Fe5Si in C2/m / DFT-PBEsol / volume of the conventional unit cell (Z = 2): 128.4 Å³
CuCrF5 in C2/m / r2SCAN+U / volume of the conventional unit cell (14 atoms): 179.9 Å³
NaAu2 in Fd-3m / DFT (LDA) / volume of the conventional unit cell (24 atoms): 464.8 Å³
CaRu2Ge2 in I4/mmm / MACE-MPA-0 (machine-learned potential) / volume of the conventional unit cell (Z = 2): 188.9 Å³ / volume per atom: 18.89 Å³
RuGa2 in Fddd / SevenNet-l3i5 (machine-learned potential) / volume of the conventional unit cell (24 atoms): 348.0 Å³
W2S3Te in Pmn21 / PBE+D3(BJ) / volume of the conventional unit cell: 230.1 Å³ / number of formula units Z: 2
LiZrRhSi in F-43m / DFT (r2SCAN) / volume of the conventional unit cell (Z = 4): 233.7 Å³
ordered Mg0.25Cd0.25Zn0.5S in Cm / SevenNet-0+D3(BJ) (machine-learned potential) / volume of the conventional unit cell: 344.1 Å³ / number of atoms in the cell: 16